According to r²SCAN+rVV10, Fm-3m ScSe(100) deposited on Fm-3m KF(100), coincidence cell 2 (remark: this method failed a lab check: work of separation) has a W_sep of 0.218 J/m^2. According to PBEsol+DMFT, tetragonal AlTaNi2 (P4/mmm) has a largest persistent d-electron local moment in the paramagnet of 0.062 μ_B, a largest equal-time local magnetic moment of any d shell of 1.002 μ_B and a mass enhancement m*/m of 1.183. According to r2SCAN, tetragonal Ti2CoIr2CuAl2 (P-4m2) has a 3d-projected local density of states at the Fermi level per eV per titanium atom of 0.88, a 3d-projected local density of states at the Fermi level per eV per cobalt atom of 0.44, a 5d-projected local density of states at the Fermi level per eV per iridium atom of 0.39, a 3d-projected local density of states at the Fermi level per eV per copper atom of 0.27 and a 3p-projected local density of states at the Fermi level per eV per aluminum atom of 0.37. According to HSE06, K_Sr in tetragonal SrMg6Ag2 (P4/mmm) (sublattice concentration 1/4) has a density of states within about 0.4 eV of the Fermi energy of 0.318 states/eV per atom. According to r²SCAN+rVV10 with HSE06 band edges, F-43m InSb(110) on Fd-3m ZnAl2O4(110) has a band offset VBM(InSb) − VBM(ZnAl2O4) of 3.65 eV and a band offset CBM(InSb) − CBM(ZnAl2O4) of -2.17 eV. At the r2SCAN level, tetragonal Hf4In5Al (P4/m) shows a real dielectric function ε_1(633 nm) of 5.2 and an ε_2 at 633 nm of 22. According to r2SCAN, monoclinic Pd5Sb2 (C2/m) has a D(E_F) of 0.42 per eV per atom. According to r2SCAN, the (111) surface of NiRhP (P4/nmm) (ending in P over Rh) has a P surface-atom displacement along the outward normal, referenced to the slab center of -0.15 Å. According to r2SCAN, Ruddlesden–Popper LiLaTiO4 (for T = 300 K) has a 50% thermal conductivity accumulation frequency of 82 1/cm and a 90% thermal conductivity accumulation frequency of 345 1/cm. According to HSE06, In5GaAs2Sb4 (Cm) has a V/N of 31.7 A^3/atom. At the r2SCAN level, orthorhombic KZn4(PO4)3 (Pccn) shows an effective mass of holes in the c direction of 3.5 m₀ and an a-axis hole effective mass of 24 m₀. According to r2SCAN, chalcopyrite CuAlSe2 has an electron density-of-states effective mass of 0.16 m₀, a 300 K effective density of conduction-band states N_C of 1.6e+18 cm^-3, a ΔE to next CB of 0.53 eV, a hole mass of 0.98 m₀, a hole DOS effective mass of 1.0 m₀ and a valence-band effective DOS at 300 K of 2.6e+19 cm^-3. According to r2SCAN, Sc2Ni3PtSi4 (P-4m2) has a Sc 3d electron count per atom (filled states) of 1.9, a normalized first moment of the occupied Sc 3d projected density of states about E_F of -2.36 eV, a Ni 3d electron count per atom (filled states) of 8.9, a normalized first moment of the occupied Ni 3d projected density of states about E_F of -2.80 eV, a Pt 5d electron count per atom (filled states) of 8.9 and a normalized first moment of the occupied Pt 5d projected density of states about E_F of -4.90 eV. At the PBEsol+DMFT at 600 K with a fixed double counting level, NbMn4Al8 (I4/mmm) (double counting: fixed, bands: pbesol, kelvin: 600) shows a spectral weight on magnetic ions normalised to the total at the poorer edge of the DMFT energy gap, assigned 0 if there is no gap or a broad band sets it of 0.00 %. According to rVV10, rhombohedral Sc5N4 (R-3m) has a lowest ω_opt(Γ) (< 0 if imaginary) of 93.31 1/cm. According to r2SCAN, tetragonal PdAgSn (P4/nmm) has a real dielectric function ε_1(633 nm) of -8.5 and an ε_2 at 633 nm of 11. At the HSE06 level, rhombohedral Ge5SSe2Te2 (R3m) ((0001) in-plane biaxial strain of +1%) shows a V/N of 24.6 A^3/atom. According to r²SCAN with HSE06 band edges, Cl_O in rhombohedral In6TeO12 (R-3) (Wyckoff position 18f (0.02, 0.22, 0.4), at the chemical potential limit most favorable to the defect) has an energy of formation for net charge 0 with the electron chemical potential at the VBM of 2.78 eV. At the r2SCAN level, NaMgF3 (Pnma) shows a vibrational Helmholtz energy A_vib at 50 K of 52 meV atom⁻¹, a vibrational Helmholtz energy A_vib at 100 K of 51 meV atom⁻¹, a vibrational Helmholtz energy A_vib at 200 K of 40 meV atom⁻¹, a vibrational Helmholtz energy A_vib at 298 K of 21 meV atom⁻¹, a vibrational Helmholtz energy A_vib at 600 K of -76 meV atom⁻¹ and a vibrational Helmholtz energy A_vib at 1000 K of -262 meV atom⁻¹. According to rSCAN, rhombohedral InBiTe2 (R3m) has a hole effective mass m_h* harmonically averaged over directions of 0.298 m₀. According to r2SCAN, orthorhombic Ba6MgGa2 (Immm) has an average Bader charge of Ba of 0.79 e, an average Bader charge of Mg of -1.48 e and an average Bader charge of Ga of -1.62 e. At the r2SCAN level, monoclinic Ti4VS8 (C2/m) shows a V_zz at the V nucleus of 0.30 ×10²¹ V/m², an EFG asymmetry parameter η at the V site of 0.24, an absolute value of the nuclear quadrupole coupling constant of vanadium of 0.378 MHz and a maximum vanadium nuclear quadrupole resonance (NQR) frequency of 0.081 MHz. At the r2SCAN level, tetragonal Sr3Sc2O5Se (P4/mmm) shows a V_zz at the Sc nucleus of 6.90 ×10²¹ V/m², an EFG asymmetry parameter η at the Sc site of 0.00, an absolute value of the nuclear quadrupole coupling constant of scandium of 36.7 MHz, a maximum scandium nuclear quadrupole resonance (NQR) frequency of 7.86 MHz, a V_zz at the Se nucleus of 6.09 ×10²¹ V/m² and an EFG asymmetry parameter η at the Se site of 0.00. According to r²SCAN+SOC, holes in monoclinic BiTeSe (C2/m) (remark: The undoped crystal's own electrons and holes change the coefficient by 10 μV/K or more up to 10¹⁹ per cm³ at 600 K and up to 10²⁰ at 900 K, and the second set's often at heavier doping and lower temperature too. Those values hang on the gap, and on giving electrons and holes the same relaxation time. r2SCAN usually makes a gap too narrow. HSE06 gives these bands a gap of 0.33 eV) has a S (300 K, doping 1e+18 cm⁻³) of 440 μV K⁻¹, a S (300 K, doping 1e+19 cm⁻³) of 267 μV K⁻¹, a S (300 K, doping 1e+20 cm⁻³) of 125 μV K⁻¹ and a S (300 K, doping 1e+21 cm⁻³) of 48 μV K⁻¹. At the r2SCAN level, monoclinic InRuO4 (P21/c) shows a distance to the convex hull of 5 meV atom⁻¹, a cohesive energy of 4.71 eV per atom and a crystal density of 6.61 g/cm³. At the r²SCAN and r²SCAN+rVV10 level, Ge3AsP2 (C2/m) shows a highest LO frequency of the IR-active modes of 380 1/cm. According to r2SCAN, BaAgZn2 (Pmmn) has a dip position in the reflection spectrum of 420 nm and a minimum reflectance of the dip of 38 %. According to r2SCAN, cubic PtSiS (P213) has a shear elastic modulus of 92.4 GPa, a Young's modulus of 232 GPa, a ν of 0.26, a crystal density of 8.65 g/cm³, a K of 159 GPa and a universal anisotropy factor A_U of 0.32. According to PBEsol, trigonal Pt3Pd2 (P-3m1) has a c33 of 362.4 GPa, a c44 of 43.01 GPa, a polycrystalline Poisson's ratio ν (Hill average) of 0.379, a longitudinal sound speed in the polycrystalline material of 4.388 km s⁻¹, a transverse sound velocity v_t of the polycrystalline aggregate of 1.935 km s⁻¹ and a Debye temperature from elastic wave velocities of 264.7 K. According to r2SCAN, La2AgAu3Zn4 (P-4m2) has a σ_abs/V for a small spherical nanoparticle in water at λ = 400–700 nm of 28 μm²/μm³ and a σ_abs/V for a small spherical nanoparticle in water at λ = 700–1350 nm of 4.0 μm²/μm³. According to r2SCAN, Y2CrIr3 (R-3m) has a calculated VBM–CBM gap of 0.00 eV. According to r²SCAN+rVV10, P63mc MoN(10-10) deposited on P4/mmm MnPt(001) has a W_sep of 3.56 J/m^2 and a shortest interatomic distance across the interface of 1.93 Å.